DFT results

Al6CdSiSb8 in P-42m by a learned potential, at 300 K with vibrations, on a structure that the potential relaxed and DFT didn't -> vibrationally corrected equilibrium volume at 300 K (machine learning interatomic potential) 29.17 Å³/atom